At the DFT-r2SCAN level, trigonal RbFrTeF6 (P3, trigonal) shows an average Bader volume of Fr of 39.2 Å3, an average Bader volume of Rb of 26.1 Å3, an average Bader volume of Te of 14.2 Å3 and an average Bader volume of F of 15.6 Å3. According to DFT-r2SCAN, hexagonal SnAgDy (P63mc, hexagonal) has an average Bader volume of Dy of 18.2 Å3, an average Bader volume of Ag of 23.5 Å3 and an average Bader volume of Sn of 29.1 Å3. At the DFT-r2SCAN level, tetragonal Mg2SrGeSi (I4mm, tetragonal) shows an average Bader volume of Sr of 20.4 Å3, an average Bader volume of Mg of 7.2 Å3, an average Bader volume of Ge of 40.0 Å3 and an average Bader volume of Si of 39.8 Å3. According to DFT-r2SCAN, orthorhombic Rh4Sm5 (Pnma, orthorhombic) has an average Bader volume of Sm of 19.5 Å3 and an average Bader volume of Rh of 27.4 Å3. According to DFT-r2SCAN, Cr3P (Pm-3n) has an average Bader volume of Cr of 9.6 Å3 and an average Bader volume of P of 14.6 Å3. According to r2SCAN+rVV10, monoclinic IrAg2F8 (C2/m, monoclinic) has an average Bader volume of Ag of 16.9 Å3, an average Bader volume of Ir of 10.9 Å3 and an average Bader volume of F of 13.7 Å3. According to DFT-r2SCAN, orthorhombic Zn5Au2Ca (Immm, orthorhombic) has an average Bader volume of Ca of 14.2 Å3, an average Bader volume of Au of 25.5 Å3 and an average Bader volume of Zn of 15.8 Å3. According to DFT-r2SCAN, orthorhombic La4N2S3 (Pnnm, orthorhombic) has an average Bader volume of La of 21.8 Å3, an average Bader volume of N of 18.0 Å3 and an average Bader volume of S of 30.7 Å3. According to r2SCAN+rVV10, monoclinic SnSbP (Cm, monoclinic) has an average Bader volume of Sn of 26.5 Å3, an average Bader volume of Sb of 30.4 Å3 and an average Bader volume of P of 23.6 Å3. At the r2SCAN+rVV10 level, orthorhombic BiInPo (Pnma, orthorhombic) shows an average Bader volume of In of 26.9 Å3, an average Bader volume of Bi of 38.4 Å3 and an average Bader volume of Po of 42.9 Å3. At the DFT-r2SCAN level, Ag12Sb4S13 (I-43m) shows an average Bader volume of Ag of 22.0 Å3, an average Bader volume of Sb of 26.6 Å3 and an average Bader volume of S of 25.1 Å3. At the r2SCAN+rVV10 level, orthorhombic Ba3As4P (Pnma, orthorhombic) shows an average Bader volume of Ba of 28.6 Å3, an average Bader volume of As of 33.5 Å3 and an average Bader volume of P of 20.6 Å3. At the DFT-r2SCAN level, NaLaMgPoO6 (P21/m) shows an average Bader volume of Na of 8.9 Å3, an average Bader volume of La of 17.7 Å3, an average Bader volume of Mg of 4.6 Å3, an average Bader volume of Po of 11.5 Å3 and an average Bader volume of O of 14.3 Å3. At the r2SCAN+rVV10 level, K3Ag3Nb2S8 (C2/c) shows an average Bader volume of K of 22.1 Å3, an average Bader volume of Ag of 22.4 Å3, an average Bader volume of Nb of 13.6 Å3 and an average Bader volume of S of 32.8 Å3. According to DFT-r2SCAN, AgGa2Al (P3m1) has an average Bader volume of Ag of 18.7 Å3, an average Bader volume of Ga of 18.1 Å3 and an average Bader volume of Al of 14.5 Å3. According to DFT-r2SCAN, Y2TiAlN (P4/mmm) has an average Bader volume of Y of 16.3 Å3, an average Bader volume of Ti of 15.9 Å3, an average Bader volume of Al of 33.9 Å3 and an average Bader volume of N of 14.5 Å3. At the DFT-r2SCAN level, tetragonal Ga2PdRh2 (P4/mbm, tetragonal) shows an average Bader volume of Rh of 16.4 Å3, an average Bader volume of Pd of 16.9 Å3 and an average Bader volume of Ga of 11.0 Å3. According to DFT-r2SCAN, cubic Ni4ScY (F-43m, cubic) has an average Bader volume of Y of 14.1 Å3, an average Bader volume of Sc of 11.1 Å3 and an average Bader volume of Ni of 15.0 Å3. According to DFT-r2SCAN, orthorhombic PaSr2CsO5 (Immm, orthorhombic) has an average Bader volume of Cs of 33.8 Å3, an average Bader volume of Sr of 18.1 Å3, an average Bader volume of Pa of 15.4 Å3 and an average Bader volume of O of 16.8 Å3. At the DFT-r2SCAN level, tetragonal RhNb4Ta5 (P4/mmm, tetragonal) shows an average Bader volume of Ta of 17.8 Å3, an average Bader volume of Nb of 16.9 Å3 and an average Bader volume of Rh of 19.4 Å3. At the DFT-r2SCAN level, hexagonal Ti4GeC3 (P63/mmc, hexagonal) shows an average Bader volume of Ti of 8.5 Å3, an average Bader volume of Ge of 21.6 Å3 and an average Bader volume of C of 12.8 Å3. According to DFT-r2SCAN, tetragonal Ni8Si (I4/mmm, tetragonal) has an average Bader volume of Ni of 10.5 Å3 and an average Bader volume of Si of 10.6 Å3. At the DFT-r2SCAN level, tetragonal Al2RhMn (P4/mmm, tetragonal) shows an average Bader volume of Mn of 16.3 Å3, an average Bader volume of Rh of 22.1 Å3 and an average Bader volume of Al of 7.6 Å3. At the DFT-r2SCAN level, monoclinic Au3Ba6P (P21/c, monoclinic) shows an average Bader volume of Ba of 36.4 Å3, an average Bader volume of Au of 51.7 Å3 and an average Bader volume of P of 42.4 Å3.